formula	symmetry	functional	result
CrB-type YGe	Cmcm	SevenNet-0 (machine-learned potential)	ΔH$_{f}$ -0.92 eV atom⁻¹
Ta2Nb5W5	C2/m	r²SCAN	stiffness coefficient c$_{44}$ 46.7 GPa; stiffness coefficient c$_{55}$ 90.7 GPa; stiffness coefficient c$_{66}$ 63.6 GPa; stiffness coefficient c$_{15}$ -0.8 GPa; stiffness coefficient c$_{25}$ 2.7 GPa; stiffness coefficient c$_{35}$ 0.3 GPa
SrSn$_{2}$S$_{3}$	P2$_{1}$/c, monoclinic	r2SCAN + spin-orbit coupling	spin-orbit-induced spin splitting in the valence band 0.00 meV; coefficient α of the SOC-induced valence-band spin splitting 0.00 eV Å; conduction-band spin splitting 0.00 meV; conduction-band spin-splitting coefficient α 0.00 eV Å
Hf$_{2}$V$_{3}$Ga	R-3m, rhombohedral	r²SCAN	shear modulus G 54.3 GPa; E-modulus 141 GPa; transverse contraction ratio 0.30; crystallographic density D$_{x}$ 9.56 g/cm^3; B 113 GPa; universal anisotropy index A^U 0.75